Computed values

At the r2SCAN level, YAgAu2Al2 in P-3m1, No. 164 shows an Y 4d partial density of states at the Fermi level per eV per Y atom of 0.83, an Ag 4d partial density of states at the Fermi level per eV per Ag atom of 0.068, an Au 5d partial density of states at the Fermi level per eV per Au atom of 0.10 and an Al 3p partial density of states at the Fermi level per eV per Al atom of 0.44.
According to r2SCAN, MgIr2Al2 in P4/mbm, No. 127 has an Ir 5d partial density of states at the Fermi level per eV per Ir atom of 0.31 and an Al 3p partial density of states at the Fermi level per eV per Al atom of 0.18.
According to r2SCAN, RbCoOsP2 in I-4m2 has a Co 3d partial density of states at the Fermi level per eV per Co atom of 0.66, an Os 5d partial density of states at the Fermi level per eV per Os atom of 0.37 and a P 3p partial density of states at the Fermi level per eV per P atom of 0.20.
According to r2SCAN, V2NiGa in Immm, No. 71 has a V 3d partial density of states at the Fermi level per eV per V atom of 0.83, a Ni 3d partial density of states at the Fermi level per eV per Ni atom of 0.54, a Ga 4s partial density of states at the Fermi level per eV per Ga atom of 0.036 and a Ga 4p partial density of states at the Fermi level per eV per Ga atom of 0.25.
At the r²SCAN+rVV10 level, PdV2Te6 in C2/m shows a Pd 4d partial density of states at the Fermi level per eV per Pd atom of 0.088, a V 3d partial density of states at the Fermi level per eV per V atom of 1.72, a Te 5s partial density of states at the Fermi level per eV per Te atom of 0.010 and a Te 5p partial density of states at the Fermi level per eV per Te atom of 0.33.
According to r2SCAN, WNiPt14 in P4/mmm, No. 123 has a W 5d partial density of states at the Fermi level per eV per W atom of 0.78, a Ni 3d partial density of states at the Fermi level per eV per Ni atom of 1.07 and a Pt 5d partial density of states at the Fermi level per eV per Pt atom of 1.03.
At the r2SCAN level, BaRuZn3 in Pm-3m, No. 221 shows a Ba 5d partial density of states at the Fermi level per eV per Ba atom of 0.57, a Ru 4d partial density of states at the Fermi level per eV per Ru atom of 0.33 and a Zn 3d partial density of states at the Fermi level per eV per Zn atom of 0.010.
At the r²SCAN+rVV10 level, MnGeSe3 in R-3, No. 148 shows a Mn 3d partial density of states at the Fermi level per eV per Mn atom of 0.44, a Ge 4s partial density of states at the Fermi level per eV per Ge atom of 0.013, a Ge 4p partial density of states at the Fermi level per eV per Ge atom of 0.060 and a Se 4p partial density of states at the Fermi level per eV per Se atom of 0.48.